Simulation summary

CaBi2Nb2O9 (space group Cmc21), (511) surface / r²SCAN+rVV10 / E_surf 1.15 J m⁻²
(103)-oriented Nd2CoO4 surface (space group #139) / r²SCAN / E_surf 0.96 J m⁻²
(001)-oriented ordered Mg0.4Hg0.2Zn0.4Se surface (space group #119) / r²SCAN (remark: may be polar) / E_surf 1.33 J m⁻²
(10-12)-oriented FePtSbO6 surface (space group #163), terminated by 2 O over 2 O and PtSb / r²SCAN+U / E_surf 1.22 J m⁻²
(20-21)-oriented NbWC2 surface (space group #194) / r²SCAN / E_surf 2.42 J m⁻²
CaMgTe2 (space group P-3m1), (10-10) surface / r²SCAN+rVV10 / E_surf 0.62 J m⁻²
(1-11)-oriented Cs8Cu16AuV7Se32 surface (space group #1) / r²SCAN+rVV10 / E_surf 0.22 J m⁻²
(10-1)-oriented Ta3SeS8 surface (space group #11) / r²SCAN+rVV10 / E_surf 0.23 J m⁻²
(001)-oriented LaCoGe surface (space group #129) / r²SCAN / E_surf 0.43 J m⁻²
(130)-oriented Zr3P surface (space group #86) / PBEsol / E_surf 2.05 J m⁻²
(011)-oriented BaTeS3 surface (space group #62), terminated by a half-occupied layer of Te over S / r²SCAN+rVV10 / E_surf 0.43 J m⁻²
C12H12BN8Tl (space group P-1), (100) surface, ending in Tl over H / r²SCAN+rVV10 / E_surf 0.17 J m⁻²
(100)-oriented Ni3CuAl2 surface (space group #65), film thickness 5.2 Å / MACE-MPA-0 (machine-learned potential) / E_surf 2.10 J m⁻²
(001)-oriented V6Mo2Mn surface (space group #12), film thickness 18.9 Å / HSE06 (remark: doubtful: it includes the strain energy of another functional's geometry) / E_surf 3.20 J m⁻²
(112)-oriented Pd2Si surface (space group #139) / r²SCAN / E_surf 1.26 J m⁻²
Na2Mn(SO4)2 (space group C2/c), (11-1) surface, ending in Na over O, O and SO2 / r²SCAN+U / E_surf 0.42 J m⁻²